compound	heat capacity (measured) [k_B per atom]
I (298.15 K)	3.2737